orthorhombic Ba2MgSnS5 (Cmc2_1), at T = 300 K by r²SCAN+rVV10 → intragranular κ_lat along the a axis (grain size 100 nm) 1.5 W/m-K, lattice thermal conductivity κL of an individual 100 nm crystallite along the b axis 0.47 W/m-K, grain-interior phonon thermal conductivity parallel to c at 100 nm grain size 0.60 W/m-K
CaAl2O4 (P21/c) by r2SCAN → shear modulus 48.7 GPa, modulus of elasticity in tension 124 GPa, lateral contraction ratio ν 0.27, theoretical density 3.00 g cm⁻³, bulk modulus B 87.3 GPa, universal elastic anisotropy (AU) 0.39; vs experiment: density = 2.981 g/cm³ (298 K)
triclinic ZnV2Te2O10 (P-1), at T = 300 K by r2SCAN → median mean free path of heat-carrying phonons 12 nm, v_median of heat-carrying phonons 2.7 km s⁻¹, median heat-carrier lifetime 4.6 ps
Mg18Al11 (Cm) by r2SCAN → Bader volume averaged over Mg sites 8.8 Å^3, Bader volume averaged over Al sites 37.4 Å^3
orthorhombic YbFe5P3 (Pnma) by r2SCAN → maximum spin moment within an atomic sphere 2.94 Bohr magnetons, mean spin-splitting energy over the uppermost 1 eV of the occupied bands 0.006 eV, splitting between spin-up and spin-down bands averaged over the bottom 1 eV of empty states 0.016 eV, E(best non-AM order) − E(best AM order) 13 meV per magnetic atom
monoclinic LaAgTe2 (P2/m) by r²SCAN+rVV10 → average volume per atom 33.4 Å³ per atom
WSi2 contact on β-Ga2O3(100) by r²SCAN with HSE06 band edges (remark: this method failed its lab check) → electron barrier height 0.49 eV, hole barrier height 3.70 eV
monoclinic BaTeO3 (P2_1/m) by HSE06+BSE → binding energy Eb of the lowest-energy direct exciton 0.857 eV, E_opt (first bright exciton) 3.063 eV, n_BSE(589 nm) 2.096
tetragonal Ni2ZnSi (P4/mmm) by r2SCAN → Im ε_inter at ħω = 0.5 eV 42, Im ε_inter at ħω = 0.75 eV 29, Im ε_inter at ħω = 1 eV 28, Im ε_inter at ħω = 1.25 eV 18, Im ε_inter at ħω = 1.5 eV 10, Im ε_inter at ħω = 2 eV 8.4
orthorhombic MgPt3Sn5 (Imm2) by r2SCAN → magnetic moment 0.00 μB/atom
monoclinic C6H13Cl2Fe2NO11 (Cc) by r²SCAN+U+rVV10 shifted to the HSE06 gap → direct absorption onset at α = 1 μm⁻¹ 3.80 eV, calculated absorption onset relative to the band gap 0.09 eV, direct absorption onset at α = 10 μm⁻¹ 4.21 eV, coefficient of direct absorption for 589 nm light 0.00 per μm, ideal solar conversion efficiency of a 0.5 micron thick PV cell without phonon-assisted absorption 0.4 %
monoclinic Zn2Si2AsP3 (C2), phosphorus vacancy (V_P), crystallographic site 2b, atomic coordinates (0, 0.74, 0.5) by r²SCAN with HSE06 band edges → number of unpaired spins in charge state +1 0.00, number of unpaired spins in charge state 0 1, number of unpaired spins in charge state -1 0.00
tetragonal Cd4ZnO5 (I4) by r2SCAN → electric field gradient Vzz at Cd 4.70 ×10²¹ V/m², η of the EFG at Cd 0.96, electric field gradient Vzz at Zn 3.32 ×10²¹ V/m², η of the EFG at Zn 0.00, Zn quadrupolar coupling constant CQ (absolute value) 9.78 MHz, maximum zinc nuclear quadrupole resonance (NQR) frequency 2.94 MHz
hexagonal ErZnAl (P6_3/mmc), (10-12) surface, top layer ZnAl, then 2 Er by r2SCAN → outward displacement of the outermost Al atoms relative to the slab centre -0.30 Å, outward displacement of the outermost Zn atoms relative to the slab centre -0.42 Å
triclinic MgNiCo5O12 (P1) by r²SCAN+U+rVV10 shifted to the HSE06 gap → refractive index at 589 nm normal to the ab plane 2.52, refractive index at 589 nm nearly normal to the ac plane 3.22, 589 nm refractive index along an indicatrix axis inclined at 4° to a 3.25
triclinic MnAl2SeS3 (P1) by r2SCAN → average volume per atom 22.6 Å³ per atom